DFT results

* hexagonal CmHPo [P-6m2]: r²SCAN enthalpy of formation -1.04 eV per atom